First-principles data

## La8GeSb3Te4 in R-3m, No. 166
r2SCAN+rVV10 results
occupied Ge 4p band center relative to the Fermi level: -1.43 eV
5s-projected electron count per Sb site in the occupied bands: 1.5
occupied Sb 5s band center relative to the Fermi level: -9.23 eV
5p-projected electron count per Sb site in the occupied bands: 3.7
occupied Sb 5p band center relative to the Fermi level: -2.36 eV
5s-projected electron count per Te site in the occupied bands: 1.6

## amorphous Si52La29Zr19 oxynitride with 35% N
r2SCAN+rVV10 results
remark: a learned potential made the glass; this method failed its lab check; its conductivities tend to be low
Allen-Feldman thermal conductivity at 600 K: 0.862 W/mK

## BaYCuTe2Se in Cmcm, No. 63
r2SCAN+rVV10 results
shortest Cu–Se distance: 2.54 Å
shortest Cu–Te distance: 2.62 Å
shortest Y–Se distance: 2.86 Å
shortest Ba–Se distance: 3.29 Å

## Sc3LiAl2 in P4/mmm, No. 123
GGA-PBEsol results
remark: without LO-TO splitting
ω_max(Γ): 342 cm⁻¹